Simulation summary

r2SCAN meta-GGA run on Ba₆RhPdAu₂ (R3, rhombohedral) finished: field gradient Vzz (Pd) = -0.38 ×10²¹ V/m², field gradient's asymmetry (Pd) = 0.00, quadrupole coupling size (Pd) = 6.13 MHz, highest NQR line (Pd) = 1.84 MHz
HSE06 + SOC run on BaNb₂O₃(AsO₄)₂ (R3̄m, rhombohedral), conduction electrons finished: Seebeck coefficient at 600 K (doping 1e+18 per cm³) = -612 μV/K, Seebeck coefficient at 600 K (doping 1e+19 per cm³) = -415 μV/K, Seebeck coefficient at 600 K (doping 1e+20 per cm³) = -229 μV/K, Seebeck coefficient at 600 K (doping 1e+21 per cm³) = -150 μV/K